According to r2SCAN+rVV10 with HSE06 band edges, N on S's site in PdGeSeS2 (C2/m) (site 4i at 0.13 0 0.96) has an emission width at 300 K (electron capture at charge 0) of 0.24 eV.
According to HSE06, substitutional In on the W site in 2H-WSe2 (No. 194) (remark: further charges may be stable) has an emission width at 300 K (electron capture at charge 0) of 0.17 eV.
According to r2SCAN with HSE06 band edges, a vacant Mg site in Ca2MgO3 (No. 164) has an emission width at 300 K (electron capture at charge -1) of 0.64 eV.
According to r2SCAN with HSE06 band edges, P on Ga's site in GaAlP2 (P-4m2) has an emission width at 300 K (electron capture at charge +2) of 0.31 eV.
According to r2SCAN+rVV10 with HSE06 band edges, a vacant Ti site in Ba2TiS4 (No. 11) has an emission width at 300 K (electron capture at charge -1) of 0.58 eV.
At the r2SCAN+rVV10 with HSE06 band edges level, Sb on Sn's site in Ag2SnSeS2 (Cmc21) shows an emission width at 300 K (hole capture at charge 0) of 0.23 eV.
According to r2SCAN with HSE06 band edges, a vacant Si site in K2Ca6Si4O15 (No. 13) (Wyckoff site 4g, x = 0.22, y = 0.21, z = 0.24) has an emission width at 300 K (electron capture at charge -3) of 0.70 eV.
According to r2SCAN with HSE06 band edges, a Li interstitial defect in MgCN2 (No. 194) (remark: further charges may be stable) has an emission width at 300 K (hole capture at charge 0) of 1.08 eV.
According to r2SCAN with HSE06 band edges, substitutional Al on the Si site in burpalite (Na2CaZrSi2O7F2) (Wyckoff 4e, x = 0.35, y = 0.62, z = 0.83) (remark: further charges may be stable) has an emission width at 300 K (electron capture at charge 0) of 0.84 eV.
At the r2SCAN with HSE06 band edges level, S vacancy in Dy2OS2 (Pnma) (site 4c at 0.4 0.25 0.01) (remark: further charges may be stable) shows an emission width at 300 K (hole capture at charge +1) of 0.51 eV.
According to r2SCAN with HSE06 band edges, substitutional Mo on the vanadium site in LaV2O6(IO3) (No. 57) (Wyckoff 4d, x = 0.18, y = 0.77, z = 0.25) (remark: further charges may be stable) has an emission width at 300 K (hole capture at charge 0) of 0.58 eV.
According to r2SCAN with HSE06 band edges, a vacant Ag site in AgInW2O8 (No. 13) (remark: further charges may be stable) has an emission width at 300 K (electron capture at charge 0) of 0.48 eV.
At the r2SCAN with HSE06 band edges level, substitutional N on the O site in KNaLaNbO5 (No. 129) (2c site (0.25, 0.25, 0.97)) shows an emission width at 300 K (electron capture at charge 0) of 0.70 eV.
According to r2SCAN with HSE06 band edges, a Ta antisite on the Sr site in Sr2CoTaO6 (No. 225) (remark: further charges may be stable) has an emission width at 300 K (hole capture at charge +1) of 0.46 eV.
According to HSE06, substitutional Cr on the Mg site in wurtz-stannite Cu2MgSiSe4 has an emission width at 300 K (hole capture at charge -1) of 0.23 eV.
At the DD-RSH-CAM level, Ru on Ta's site in Ta3N5 (Cmcm) (site 8f at 0 0.13 0.56) shows an emission width at 300 K (electron capture at charge 0) of 0.44 eV.
At the r2SCAN with HSE06 band edges level, substitutional Nb on the Zr site in polar orthorhombic ZrO2 shows an emission width at 300 K (hole capture at charge 0) of 0.64 eV.
At the r2SCAN with HSE06 band edges level, substitutional S on the F site in Mg2(BO3)F (No. 62) (remark: further charges may be stable) shows an emission width at 300 K (electron capture at charge 0) of 0.80 eV.
At the r2SCAN with HSE06 band edges level, a vacant Te site in IrSbTe (No. 198) (remark: further charges may be stable) shows an emission width at 300 K (electron capture at charge +1) of 0.19 eV.
At the r2SCAN+rVV10 with HSE06 band edges level, a Sn self-interstitial in Sn(IO3)4 (No. 2) (remark: further charges may be stable) shows an emission width at 300 K (electron capture at charge +4) of 0.45 eV.
According to r2SCAN with HSE06 band edges, Ni on Mg's site in columbite-type MgV2O6 (Pbcn) (remark: further charges may be stable) has an emission width at 300 K (electron capture at charge +1) of 0.54 eV.
At the r2SCAN with HSE06 band edges level, substitutional Al on the Si site in LiSi2N3 (No. 36) (remark: further charges may be stable) shows an emission width at 300 K (electron capture at charge 0) of 0.69 eV.
At the r2SCAN with HSE06 band edges level, a S antisite on the Zn site in 6H-ZnS (Wyckoff position 2a (0, 0, 0)) shows an emission width at 300 K (hole capture at charge -1) of 0.55 eV.